Calculated properties

## Hf<sub>5</sub>ZrFe<sub>6</sub> (space group Cmmm, orthorhombic)
r2SCAN meta-GGA results
distance to the convex hull: 85 meV per atom
cohesive energy of the solid: 5.57 eV per atom
total DOS at the Fermi energy: 0.33 per eV per atom
γ<sub>band</sub>: 9.5 mJ/(mol K²)
ρ<sub>calc</sub>: 11.77 g/cm³
ΔH<sub>f</sub> (incl. SOC): -0.122 eV per atom